DFT results

## rhombohedral Br8 Cs3 Pb1 Tl3 in R-3m, no. 166
r²SCAN+SOC results
spin-orbit-induced spin splitting in the valence band: 0.00 meV
valence-band spin-splitting constant: 0.00 eV Å
energy separation of the spin-split conduction bands: 0.00 meV
CB spin-splitting coefficient α: 0.00 eV Å

## Na2AsH in I4mm
r²SCAN+SOC results
spin-orbit-induced spin splitting in the valence band: 0.00 meV
energy separation of the spin-split conduction bands: 0.00 meV
CB spin-splitting coefficient α: 0.14 eV Å

## triclinic C14H11ClN2OS in P-1, no. 2
r²SCAN+SOC results
spin-orbit-induced spin splitting in the valence band: 0.00 meV
valence-band spin-splitting constant: 0.00 eV Å
energy separation of the spin-split conduction bands: 0.00 meV
CB spin-splitting coefficient α: 0.00 eV Å

## tetragonal Cd1 K2 Mg1 Sb2 in P-4m2, no. 115
r²SCAN+SOC results
spin-orbit-induced spin splitting in the valence band: 0.00 meV
energy separation of the spin-split conduction bands: 0.00 meV
CB spin-splitting coefficient α: 0.14 eV Å

## monoclinic F3 In1 Sn1 in Cm, no. 8
r²SCAN+SOC results
spin-orbit-induced spin splitting in the valence band: 0.00 meV
valence-band spin-splitting constant: 0.09 eV Å
energy separation of the spin-split conduction bands: 68 meV

## orthorhombic Bi5 Nb3 O15 in Pnc2, no. 30
r²SCAN+SOC results
spin-orbit-induced spin splitting in the valence band: 0.00 meV
energy separation of the spin-split conduction bands: 0.00 meV

## GeTeSe in P1
r²SCAN+SOC results
spin-orbit-induced spin splitting in the valence band: 190 meV
energy separation of the spin-split conduction bands: 88 meV

## orthorhombic ordered TlSe0.5S0.5 in Fmmm, no. 69
r²SCAN+SOC results
spin-orbit-induced spin splitting in the valence band: 0.00 meV
valence-band spin-splitting constant: 0.00 eV Å
energy separation of the spin-split conduction bands: 0.00 meV
CB spin-splitting coefficient α: 0.00 eV Å

## triclinic C7H15N3O6 in P1, no. 1
r²SCAN+SOC results
spin-orbit-induced spin splitting in the valence band: 0.00 meV
energy separation of the spin-split conduction bands: 0.00 meV

## orthorhombic As1 O7 Y3 in Cmcm, no. 63
r²SCAN+SOC results
spin-orbit-induced spin splitting in the valence band: 0.00 meV
valence-band spin-splitting constant: 0.00 eV Å
energy separation of the spin-split conduction bands: 0.00 meV
CB spin-splitting coefficient α: 0.00 eV Å

## C14H16O in P-1
r²SCAN+SOC results
spin-orbit-induced spin splitting in the valence band: 0.00 meV
valence-band spin-splitting constant: 0.00 eV Å
energy separation of the spin-split conduction bands: 0.00 meV
CB spin-splitting coefficient α: 0.00 eV Å

## orthorhombic O18 P4 V2 Zn3 in Fmm2, no. 42
r²SCAN+SOC results
spin-orbit-induced spin splitting in the valence band: 0.00 meV
energy separation of the spin-split conduction bands: 0.00 meV

## monoclinic Al2 O3 in C2/m, no. 12
r²SCAN+SOC results
spin-orbit-induced spin splitting in the valence band: 0.00 meV
valence-band spin-splitting constant: 0.00 eV Å
energy separation of the spin-split conduction bands: 0.00 meV
CB spin-splitting coefficient α: 0.00 eV Å

## orthorhombic As1 Bi1 Ca2 O6 in Cmc2_1, no. 36
r²SCAN+SOC results
spin-orbit-induced spin splitting in the valence band: 0.00 meV
energy separation of the spin-split conduction bands: 79 meV

## C6H20N2O9Pt in P-1
r²SCAN+SOC results
spin-orbit-induced spin splitting in the valence band: 0.00 meV
valence-band spin-splitting constant: 0.00 eV Å
energy separation of the spin-split conduction bands: 0.00 meV
CB spin-splitting coefficient α: 0.00 eV Å

## orthorhombic Br1 Cu1 Hg1 S1 in Pmma, no. 51
r²SCAN+SOC results
spin-orbit-induced spin splitting in the valence band: 0.00 meV
valence-band spin-splitting constant: 0.00 eV Å
energy separation of the spin-split conduction bands: 0.00 meV
CB spin-splitting coefficient α: 0.00 eV Å

## triclinic O2 Si1 in P-1, no. 2
r²SCAN+SOC results
spin-orbit-induced spin splitting in the valence band: 0.00 meV
valence-band spin-splitting constant: 0.00 eV Å
energy separation of the spin-split conduction bands: 0.00 meV
CB spin-splitting coefficient α: 0.00 eV Å

## ScSnNbO6 in P42nm
r²SCAN+SOC results
spin-orbit-induced spin splitting in the valence band: 0.00 meV
energy separation of the spin-split conduction bands: 0.00 meV

## monoclinic Ge2 Hf1 K2 O7 in C2/c, no. 15
r²SCAN+SOC results
spin-orbit-induced spin splitting in the valence band: 0.00 meV
valence-band spin-splitting constant: 0.00 eV Å
energy separation of the spin-split conduction bands: 0.00 meV
CB spin-splitting coefficient α: 0.00 eV Å

## monoclinic C12H12CdI2N2 in C2/c, no. 15
r²SCAN+SOC results
spin-orbit-induced spin splitting in the valence band: 0.00 meV
valence-band spin-splitting constant: 0.00 eV Å
energy separation of the spin-split conduction bands: 0.00 meV
CB spin-splitting coefficient α: 0.00 eV Å

## monoclinic Cs1 S7 Sc1 V2 in C2, no. 5
r²SCAN+SOC results
spin-orbit-induced spin splitting in the valence band: 0.00 meV
energy separation of the spin-split conduction bands: 0.00 meV
CB spin-splitting coefficient α: 0.06 eV Å

## K2ZnSiO4 in Pca21
r²SCAN+SOC results
spin-orbit-induced spin splitting in the valence band: 0.00 meV
energy separation of the spin-split conduction bands: 0.00 meV

## BiSeI in P21/m
r²SCAN+SOC results
spin-orbit-induced spin splitting in the valence band: 0.00 meV
valence-band spin-splitting constant: 0.00 eV Å
energy separation of the spin-split conduction bands: 0.00 meV
CB spin-splitting coefficient α: 0.00 eV Å

## monoclinic Na5 O5 Ta1 in C2/c, no. 15
r²SCAN+SOC results
spin-orbit-induced spin splitting in the valence band: 0.00 meV
valence-band spin-splitting constant: 0.00 eV Å
energy separation of the spin-split conduction bands: 0.00 meV
CB spin-splitting coefficient α: 0.00 eV Å

## monoclinic Cl1 O2 Rb1 Se1 in P2_1/m, no. 11
r²SCAN+SOC results
spin-orbit-induced spin splitting in the valence band: 0.00 meV
valence-band spin-splitting constant: 0.00 eV Å
energy separation of the spin-split conduction bands: 0.00 meV
CB spin-splitting coefficient α: 0.00 eV Å

## trigonal Ag1 As1 Mo1 O6 in P-31c, no. 163
r²SCAN+SOC results
spin-orbit-induced spin splitting in the valence band: 0.00 meV
valence-band spin-splitting constant: 0.00 eV Å
energy separation of the spin-split conduction bands: 0.00 meV
CB spin-splitting coefficient α: 0.00 eV Å

## Na2BeSiS4 in I-4
r²SCAN+SOC results
spin-orbit-induced spin splitting in the valence band: 0.00 meV
energy separation of the spin-split conduction bands: 0.00 meV

## monoclinic Ba1 Na4 O3 in Cc, no. 9
r²SCAN+SOC results
spin-orbit-induced spin splitting in the valence band: 6 meV
energy separation of the spin-split conduction bands: 0.00 meV

## InO(OH) in Pmn21
r²SCAN+SOC results
spin-orbit-induced spin splitting in the valence band: 0.00 meV
energy separation of the spin-split conduction bands: 0.00 meV

## orthorhombic B5 Ba1 F3 O7 in Cmc2_1, no. 36
r²SCAN+SOC results
spin-orbit-induced spin splitting in the valence band: 0.00 meV
energy separation of the spin-split conduction bands: 0.00 meV

## Ba6Zn7F26 in C2/m
r²SCAN+SOC results
spin-orbit-induced spin splitting in the valence band: 0.00 meV
valence-band spin-splitting constant: 0.00 eV Å
energy separation of the spin-split conduction bands: 0.00 meV
CB spin-splitting coefficient α: 0.00 eV Å

## KNa2Mg2H7 in I4/mmm
r²SCAN+SOC results
spin-orbit-induced spin splitting in the valence band: 0.00 meV
valence-band spin-splitting constant: 0.00 eV Å
energy separation of the spin-split conduction bands: 0.00 meV
CB spin-splitting coefficient α: 0.00 eV Å